| Formula | Space group | System | Functional | Remark | Result | expt. |
|---|---|---|---|---|---|---|
| Y10Si3Sb3 | #189 | - | r2SCAN | - | Y 4d orbital occupancy per atom 2.1; Y 4d-band center vs. E_F (occupied states) -1.95 eV; Si 3p orbital occupancy per atom 3.2; Si 3p-band center vs. E_F (occupied states) -2.15 eV; Sb 5s orbital occupancy per atom 1.4; Sb 5s-band center vs. E_F (occupied states) -10.13 eV | - |
| Ta2Se3 (tantalum selenide) | #12 | - | r2SCAN | - | minimum tantalum–selenium bond distance d_min 2.58 Å | - |
| monoclinic gallium(III) sulfide | #9 | holes | HSE06+SOC | - | thermopower S with 1e+18 carriers/cm³ at 900 K 746 μV K⁻¹; thermopower S with 1e+19 carriers/cm³ at 900 K 548 μV K⁻¹; thermopower S with 1e+20 carriers/cm³ at 900 K 350 μV K⁻¹; thermopower S with 1e+21 carriers/cm³ at 900 K 160 μV K⁻¹ | - |
| Mg30CoVO32 | P4/mmm | - | r2SCAN+U shifted to the HSE06 gap | - | refractive index in the long-wavelength limit 1.71; high-frequency dielectric constant 2.94; n(589 nm) 1.75; long-wavelength refractive-index anisotropy 0.032; birefringence at 589 nm 0.106; direct optical absorption onset E_onset at 1 μm⁻¹ 2.48 eV | - |
| chalcopyrite zinc germanium phosphide | #122 | - | r2SCAN | signs depend on the cell's orientation | electro-optic tensor element r63 -2.61 pm/V; electro-optic tensor element r41 -2.59 pm/V | - |
| LaMgAu4Al2 intermetallic | #166 | - | r2SCAN | - | real relative permittivity (n² − k²) at 633 nm -9.5; imaginary permittivity ε″ at 633 nm 15 | - |
| NaGdTeS | #160 | - | r2SCAN+rVV10 | - | absolute value of the nuclear quadrupole coupling constant of gadolinium 97.5 MHz; highest NQR transition frequency for Gd 48.7 MHz; EFG V_zz (Te) 3.89 ×10²¹ V/m²; Te quadrupolar asymmetry parameter η_Q 0.01; EFG V_zz (S) -0.93 ×10²¹ V/m²; S quadrupolar asymmetry parameter η_Q 0.01 | - |
| alpha-magnesium arsenide | - | O at the As position, 24d site (0.27, 0, 0.25), growth conditions most favorable to the defect | r2SCAN with HSE06 band edges | - | midgap formation energy 2.00 eV | - |
| UOIBr2 | #12 | - | r2SCAN+rVV10 | - | EFG V_zz (O) -0.64 ×10²¹ V/m²; O quadrupolar asymmetry parameter η_Q 0.83; absolute value of the nuclear quadrupole coupling constant of oxygen 0.394 MHz; highest NQR transition frequency for O 0.107 MHz; EFG V_zz (I) 19.9 ×10²¹ V/m²; I quadrupolar asymmetry parameter η_Q 0.25 | - |
| Si2Se | #40 | - | HSE06 with spin-orbit coupling where it matters, at 300 K | - | n-type DOS effective mass m_d* at the HSE06 level 0.51 m_e | - |
| beta-thulium disilicate | - | holes | HSE06 | - | thermopower S with 1e+18 carriers/cm³ at 600 K 793 μV K⁻¹; thermopower S with 1e+19 carriers/cm³ at 600 K 595 μV K⁻¹; thermopower S with 1e+20 carriers/cm³ at 600 K 398 μV K⁻¹; thermopower S with 1e+21 carriers/cm³ at 600 K 210 μV K⁻¹ | - |
| rhombohedral antimony telluride | #166 | [1-100] axis strained by +1.6%, remaining dimensions unchanged | HSE06+D3(BJ) | doubtful: the gap is so narrow that the bands may be crossed or inverted | calculated E_gap 0.13 eV | unstrained Sb2Te3 (R-3m): band gap = 0.3 eV (300 K) |
| SrSn3Se4 (strontium tin selenide) | #166 | carriers: holes | HSE06 with spin-orbit coupling where it matters, averaged at 300 K, over all directions | - | ⟨m_h*⟩ (HSE06) 0.17 m_e | - |
| Ba2ScGaO5 (barium scandium gallium oxide) | #74 | - | r2SCAN | - | average volume of barium atoms by Bader partitioning 23.1 Å3; average volume of scandium atoms by Bader partitioning 8.5 Å3; average volume of gallium atoms by Bader partitioning 9.3 Å3; average volume of oxygen atoms by Bader partitioning 14.7 Å3 | - |
| R-3m PtCoO2(01-12) on Pm-3m YMg(100), fit 3 | - | - | r2SCAN+rVV10 | - | W_sep 3.66 J m⁻²; shortest distance across the interface 2.14 Å; Φ(film) − Φ(substrate) 2.03 eV | - |
| YMnAlS4 (yttrium manganese aluminum sulfide) | #74 | - | r2SCAN | - | E_hull 75 meV atom⁻¹; cohesive energy (E_coh) 4.82 eV per atom; mass density 3.32 g cm⁻³ | - |
| Li2MgZrTe4 | P2/m | - | r2SCAN+rVV10 | - | N(E_F) including spin-orbit coupling 0.014 per eV per atom | - |
| Zr6FeGa2 | P-62m | - | r2SCAN | - | d ln μ/d ln V of the magnetic moment μ 5.70; K 104 GPa | - |
| Ti2Se3 (titanium selenide) | #11 | (010) facet, slab thickness = 3.5 Å | r2SCAN+D3(BJ) | - | average DOS within approximately ±0.2 eV of the Fermi level 0.759 states/eV per atom | - |
| BaMnGa3 intermetallic | #221 | - | r2SCAN | - | Ba 5d PDOS at E_F (states/eV/Ba atom) 0.13; Mn 3d PDOS at E_F (states/eV/Mn atom) 0.082; Ga 4s PDOS at E_F (states/eV/Ga atom) 0.003; Ga 4p PDOS at E_F (states/eV/Ga atom) 0.069 | - |
| RbDy2AlO5 (rubidium dysprosium aluminum oxide) | #14 | - | r2SCAN | - | formation energy from the elements -3.33 eV per atom | - |
| sodium tetrasulfide | #122 | - | r2SCAN | - | max. principal κ_L (300 K, BTE, r2SCAN) 0.69 W/mK | - |
| Y5Ir2Ag2 intermetallic | #64 | - | r2SCAN | - | minimum Ir–Ir interatomic distance 2.77 Å; minimum yttrium–iridium bond distance d_min 2.87 Å; minimum yttrium–silver bond distance d_min 3.07 Å | - |
| AuSn2Sb2 (gold tin antimonide) | #55 | - | r2SCAN+rVV10 | - | unscreened Drude plasma frequency ħω_p 6.09 eV; smallest principal value of unscreened ħω_p 5.06 eV; lowest plasmon energy 14.08 eV; −ε′/ε″ (633 nm) 0.65; solar absorptivity of the opaque material 24 %; visible light transmittance of a 10 nm film 13 % | - |
| Ti6IrCu intermetallic | #210 | - | r2SCAN | the magnetic order is undecided | magnetization M 0.00 μ_B/atom | - |
| 3R-silver nickelate | #166 | - | r2SCAN+U | - | mean Bader effective charge Q_B of Ag 0.56 e; mean Bader effective charge Q_B of Ni 1.43 e; mean Bader effective charge Q_B of O -1.00 e | - |
| Be3ZnGe4As8 | #81 | - | r2SCAN | - | magnetization M 0.00 μ_B/atom | - |
| Au2SnBi intermetallic | #166 | - | r2SCAN | - | real relative permittivity (n² − k²) at 633 nm -28; imaginary permittivity ε″ at 633 nm 23 | - |
| Si0.5C0.319N0.181:H glass (6 at.% H, ρ = 2.497 g/cm³) | - | - | r2SCAN+rVV10 | a learned potential made the glass | harmonic specific heat at 100 K 0.179 J/g·K; harmonic specific heat at 150 K 0.352 J/g·K; harmonic specific heat at 200 K 0.514 J/g·K; harmonic specific heat at 250 K 0.652 J/g·K; harmonic specific heat at 300 K 0.765 J/g·K; harmonic specific heat at 400 K 0.926 J/g·K | - |
| GdIrGe (gadolinium iridium germanide) | #62 | - | r2SCAN | - | minimum swap energy ΔE_swap over pairs of unlike atoms 1.95 eV | - |
| NaBa2Ni3O6 (sodium barium nickel oxide) | #12 | - | r2SCAN+U | - | elastic constant C11 139 GPa; elastic constant C12 43.1 GPa; elastic constant C13 64.1 GPa; elastic constant C22 179 GPa; elastic constant C23 52.8 GPa; elastic constant C33 146 GPa | - |
| MoPd2Si3 (molybdenum palladium silicide) | #26 | - | r2SCAN | - | imaginary part of the dielectric constant due to interband transitions at 0.5 eV 25; imaginary part of the dielectric constant due to interband transitions at 0.75 eV 15; imaginary part of the dielectric constant due to interband transitions at 1 eV 12; imaginary part of the dielectric constant due to interband transitions at 1.25 eV 13; imaginary part of the dielectric constant due to interband transitions at 1.5 eV 16; imaginary part of the dielectric constant due to interband transitions at 2 eV 18 | - |